DFT results

orthorhombic lithium superoxide [Pnnm] by DFT-PBEsol → unit cell volume (6 atoms) 50.60 Å³
rhombohedral Mg4TeO7 [R3] by DFT (r2SCAN) → unit cell volume (hexagonal axes) 439.6 Å³, number of formula units Z 3
half-Heusler LiMgSb [F-43m] by DFT (r2SCAN) → unit cell volume (12 atoms) 289.1 Å³
trigonal dimagnesium titanate [P-3m1] by DFT-PBEsol → unit cell volume 158.5 Å³, number of formula units Z 2
monoclinic Ge2PtSe2Te2 [C2/m] by vdW-DF-cx → unit cell volume 353.0 Å³, number of formula units Z 2
triclinic W2Ru3Ni [P1] by MACE-MPA-0 (machine-learned potential) → unit cell volume 85.54 Å³, number of formula units Z 1, volume per atom 14.26 Å³
hexagonal Y3Ni7C2 [P63/mmc] by DFT-PBE → unit cell volume (Z = 2) 316.6 Å³
trigonal Al2NP [P3m1] by optB88-vdW → volume of the conventional unit cell (4 atoms) 61.05 Å³, volume per atom 15.26 Å³
cubic perovskite RbZnF3 [Pm-3m] by vdW-DF → unit-cell volume (Z = 1) 76.72 Å³
cubic cupric sulfide [Fm-3m] by r²SCAN+D3(BJ) → volume of the conventional unit cell 112.1 Å³, number of atoms in the cell 8
Ga5InN6 [P3m1] by DFT (r2SCAN) → volume of the unit cell (Z = 1) 144.5 Å³, volume per atom 12.04 Å³
trigonal NaAgB2C2 [P-3m1] by rev-vdW-DF2 → unit-cell volume 58.51 Å³, number of formula units Z 1
orthorhombic Si2GeSn [Pmm2] by GFN1-xTB (tight binding) → unit cell volume 98.65 Å³, number of atoms in the cell 4
cubic perovskite PbSnO3 [Pm-3m] by DFT (r2SCAN) → unit cell volume 67.96 Å³, number of formula units Z 1
hexagonal rhenium diboride by revPBE+D3 → volume of the unit cell (Z = 2) 53.40 Å³
tetragonal Zr3TiO8 [I-42m] by SevenNet-0 (machine-learned potential) → unit-cell volume 274.2 Å³, number of atoms in the cell 24
monoclinic Hf4VCr2N7 [C2/m] by MACE-MPA-0 (machine-learned potential) → unit cell volume 295.2 Å³, number of formula units Z 2
Mg14FeSn [P-6m2] by DFT (r2SCAN) → cell volume V (16 atoms) 344.8 Å³
hcp aluminium by EAM (force field) → volume of the conventional unit cell 33.54 Å³, number of atoms in the cell 2
Cs3Rb2CuSb2 [R-3m] by hybrid DFT (HSE06) → unit-cell volume (hexagonal axes, 24 atoms) 1031 Å³
orthorhombic LaNi4Al [Cmmm] by HSE12s+SOC → conventional cell volume (12 atoms) 174.9 Å³
monoclinic NaHTe [P21/m] by BEEF-vdW → volume of the conventional unit cell (6 atoms) 149.3 Å³
hexagonal TmMn2Si [P63/mmc] by DFT-PBE → volume of the conventional unit cell 369.6 Å³, number of atoms in the cell 24
monoclinic HfZr3Sb2P2 [Cm] by DFT-PBEsol → conventional cell volume 327.3 Å³, number of atoms in the cell 16